First-principles data

Compound	Symmetry	System	Method	Remark	Result
nickel molybdate (NiMoO4)	No. 14	-	r2SCAN+U	-	hole mass (along b) 8.5 m_e; hole mass (at 10° from c) 12 m_e; hole mass (at 10° from the normal to the bc plane) 20 m_e
Be2Na4K2O5	No. 136	-	r2SCAN shifted to the HSE06 gap	-	onset of direct absorption at 1 per μm 4.63 eV; calculated onset above band gap 0.48 eV; onset of direct absorption at 10 per μm 5.77 eV; direct absorption at 589 nm 0.00 per μm; efficiency of an ideal solar cell 0.5 μm thick by direct absorption 0.0 %
InRuO4	No. 14	-	PBEsol+DMFT	-	largest lasting moment of a d shell in the paramagnet 2.288 μB; largest instantaneous moment of a d shell 2.628 μB
Ag2B2SeS3	C2	Se on B's site, in the growth that favours it most	r2SCAN with HSE06 band edges	-	formation energy with Fermi level at valence band top (charge +2) 2.05 eV; formation energy with Fermi level at valence band top (charge +1) 1.65 eV; formation energy with Fermi level at valence band top (charge 0) 2.29 eV; formation energy with Fermi level at valence band top (charge -1) 3.11 eV; formation energy with Fermi level at valence band top (charge -2) 5.11 eV; formation energy with Fermi level at valence band top (charge -3) 7.19 eV
SnRu	No. 221	(100) slab	r²SCAN	-	work function 4.30 eV
Fm-3m SrO(100) on I-42d CuInSe2(103)	-	-	r2SCAN+rVV10 with HSE06 band edges	-	valence offset (film less substrate) -0.962 eV; conduction offset (film less substrate) 3.07 eV
Sn3Zr10Sb3	No. 189	-	r²SCAN	-	mean Bader basin volume (Zr) 18.3 Å³; mean Bader basin volume (Sn) 29.5 Å³; mean Bader basin volume (Sb) 30.3 Å³
TiAuS2	No. 194	-	r²SCAN	-	electrons per atom (filled shells, Au 5d) 9.6; band centre from the valence band top (filled shells, Au 5d) -3.93 eV; electrons per atom (filled shells, Ti 3d) 2.8; band centre from the valence band top (filled shells, Ti 3d) -2.82 eV; electrons per atom (filled shells, S 3p) 4.6; band centre from the valence band top (filled shells, S 3p) -4.23 eV
MgRbCsF4	No. 107	-	r2SCAN shifted to the HSE06 gap	-	refractive index at long wavelengths 1.48; electronic permittivity 2.19; refractive index at 589 nm 1.49; birefringence at long wavelengths 0.003; birefringence at 589 nm 0.003; Abbe number 95
ZrW2/diamond(111)	-	-	r2SCAN with HSE06 band edges	this method failed its lab check	electron barrier 3.98 eV; hole barrier 1.32 eV
Nd3CuSnS7	P63	(11-20) surface, ending in half a plane of Cu2Sn2S2 over 2 S	r²SCAN	-	outer atoms move out from slab middle (Cu) -0.77 Å; outer atoms move out from slab middle (Sn) -0.78 Å; outer atoms move out from slab middle (S) -0.11 Å
In3P2Sb	No. 119	under 2 GPa	r²SCAN	-	change in volume -3.142 %
Ge(001)/NiGe(001) heterointerface with Sn atoms occupying Ge sites	-	sheet concentration of 1.03×10¹⁴ atoms/cm²	r²SCAN	the contact is strongly strained; an idealized interface; this method failed its lab check	energy relative to the main interface site (in place of Ge, in the interior of Ge) 0.54 eV; energy relative to the main interface site (in place of Ge, in the seventh atomic layer of Ge) 0.50 eV; energy relative to the main interface site (in place of Ge, in the third atomic layer of Ge) 0.27 eV; energy relative to the main interface site (in place of Ge, in the second atomic layer of Ge) 0.15 eV; energy relative to the main interface site (in place of Ge, in the first atomic layer of Ge) 0.00 eV; energy relative to the main interface site (in place of Ge, in the third atomic layer of NiGe) 0.06 eV
Bi2PdSrO6	No. 146	-	HSE	doubtful: it includes the strain energy of another functional's geometry	energy of formation -1.20 eV/atom
Y2OC2N4	No. 15	-	r²SCAN	-	electrons per atom (filled shells, Y 4d) 1.2; band centre from the valence band top (filled shells, Y 4d) -3.19 eV; electrons per atom (filled shells, C 2p) 1.9; band centre from the valence band top (filled shells, C 2p) -5.03 eV; electrons per atom (filled shells, O 2p) 4.9; band centre from the valence band top (filled shells, O 2p) -2.08 eV
Ge5Si7	No. 3	-	TASK	-	calculated widest gap near the Fermi level 0.985 eV; calculated gap between filled and empty levels 0.985 eV
ScRbTe2	No. 166	+1% strain along [1-100], no Poisson relaxation	r²SCAN	-	calculated smallest direct gap 1.631 eV
LaY7O12	C2/c	O 1s core level, reference: IrO2, in space group 136	r²SCAN	-	binding energy from the valence band top 527.45 eV; binding energy shift -2.55 eV; initial state part of the shift -4.18 eV; screening part of the shift 1.63 eV
CuCdAsO5H	No. 62	-	r²SCAN	-	bulk modulus 99 GPa
hexagonal InSc3	-	(20-21) slab	r²SCAN	-	surface energy 1.24 J/m2
F-43m ZnTe(111)B/P-3m1 SrMg2Bi2(0001), coincidence cell 2	-	-	r2SCAN+rVV10	-	work of separation 0.917 J/m²; shortest distance across 2.85 Å; interface dipole 1.39 eV
C2/m TaTe2(20-1)/Fm-3m Yb(111)	-	-	r2SCAN+rVV10	-	work of separation 1.90 J/m²; shortest distance across 3.11 Å
Cu3SbSe4	No. 38	-	HSE	doubtful: it includes the strain energy of another functional's geometry	energy relative to the I-42m order 94.01 meV/atom
TiHf2Se3S3	No. 1	-	r2SCAN+D3(BJ)	-	volume 22.8 Å³/atom
TaRu2Ba3O9	No. 194	-	r²SCAN	-	volume 13.5 Å³/atom
CaBi6O20P4	No. 2	holes	HSE06 + SOC	The holes are so heavy that they may hop rather than move in bands, which the calculation assumes	Seebeck coefficient at 900 K (doping 1e+18 per cm³) 815 μV/K; Seebeck coefficient at 900 K (doping 1e+19 per cm³) 617 μV/K; Seebeck coefficient at 900 K (doping 1e+20 per cm³) 419 μV/K; Seebeck coefficient at 900 K (doping 1e+21 per cm³) 222 μV/K
RuTa3B7	No. 63	-	r²SCAN	-	permittivity at 633 nm (ε1) -5.8; permittivity at 633 nm (ε2) 31
NiNaRbP2	No. 63	-	r2SCAN shifted to the HSE06 gap	-	refractive index at long wavelengths 2.75; electronic permittivity 7.59; refractive index at 589 nm 3.61; birefringence at long wavelengths 0.515; birefringence at 589 nm 1.520; onset of direct absorption at 1 per μm 1.94 eV
enargite-type copper selenophosphate	-	-	r²SCAN	-	rms displacement along one axis (P, 0 K) 4.7 pm; rms displacement along one axis (P, 300 K) 8.6 pm; rms displacement along one axis (Cu, 0 K) 5.3 pm; rms displacement along one axis (Cu, 300 K) 12.6 pm; rms displacement along one axis (Se, 0 K) 4.2 pm; rms displacement along one axis (Se, 300 K) 9.6 pm
Sn2Sc2Y2C	No. 139	-	r²SCAN	-	volume 23.1 Å³/atom
quartz-type germanium dioxide	-	holes	HSE06 + SOC	The holes are so heavy that they may hop rather than move in bands, which the calculation assumes	highest power factor over relaxation time (300 K) 23 ×10¹⁰ W/(m K² s); highest power factor over relaxation time (600 K) 24 ×10¹⁰ W/(m K² s); highest power factor over relaxation time (900 K) 24 ×10¹⁰ W/(m K² s)
NpIn2Br4Cl2	No. 12	-	r2SCAN+U	-	volume 35.2 Å³/atom